First-principles data

According to r2SCAN+rVV10, Pnma IrGe(001) on Pnnm CrB4(101) has a separation work of 2.58 J m-2, a shortest interatomic distance across the interface of 2.14 Å and a contact potential difference Φ(IrGe) − Φ(CrB₄) of -0.597 eV.
At the r2SCAN+rVV10 level, cubic Cu₃NbSe₄(110) on ilmenite-type CaSnO₃(101̄4) shows a separation work of 1.05 J m-2, a shortest interatomic distance across the interface of 1.90 Å and an interface dipole (ID) of -0.141 eV.
According to r2SCAN+rVV10, body-centered cubic Na(110) on orthorhombic InGaN₂(110) [wurtzite (10-10)] (remark: this method failed a lab check: work of separation) has a separation work of 1.33 J m-2.
According to r2SCAN+rVV10, monoclinic HfO₂(101̄) on orthorhombic AlInN₂(110) [wurtzite (10-10)] has a separation work of 2.17 J m-2, a shortest interatomic distance across the interface of 1.84 Å and an interface dipole (ID) of -0.0381 eV.
At the r2SCAN+rVV10 level, tetragonal CoPt(101) on hexagonal BeO(101̄0) (remark: this method failed a lab check: work of separation) shows a separation work of 1.79 J m-2.
According to r2SCAN+rVV10, the interface between Cu(001) and B-terminated aluminium diboride-type TiB₂(0001) has an ideal work of separation (W_sep) of 4.24 J m-2, a metal–substrate work of adhesion W_a (not exceeding 2σ_metal) of 4.04 J m-2, a Young's contact angle of 0 deg and a vertical distance across the interface of 1.74 Å.
At the r2SCAN+rVV10 level, Fm-3m TaC(100) on Cmcm TiSi2(021), fit 3 shows a separation work of 1.67 J m-2, a shortest interatomic distance across the interface of 1.93 Å and a contact potential difference Φ(TaC) − Φ(TiSi₂) of -1.28 eV.
According to r2SCAN+rVV10, cubic TiC(100) on cubic MgSe₂(100) (remark: this method failed a lab check: work of separation) has a separation work of 0.60 J m-2.
At the r2SCAN+rVV10 level, cubic InSb(110) on rhombohedral RbLaO₂(101̄4) shows a separation work of 0.479 J m-2, a shortest interatomic distance across the interface of 2.09 Å and an interface dipole (ID) of 1.97 eV.
At the r2SCAN+rVV10 level, F-43m InAs(110) on I-42d AgInS2(101) shows a separation work of 0.69 J m-2, a shortest interatomic distance across the interface of 2.28 Å and an interface dipole (ID) of -0.64 eV.
At the r2SCAN+rVV10 level, face-centered cubic Pt(100) on orthorhombic ZrSi(010), fit 3 shows a separation work of 6.04 J m-2, a shortest interatomic distance across the interface of 2.44 Å and a contact potential difference Φ(Pt) − Φ(ZrSi) of 1.34 eV.
At the r2SCAN+rVV10 level, rhombohedral BaSiF₆(112̄0) on trigonal CaMg₂Sb₂(0001) shows a separation work of 0.46 J m-2, a shortest interatomic distance across the interface of 2.04 Å and an interface dipole (ID) of -0.76 eV.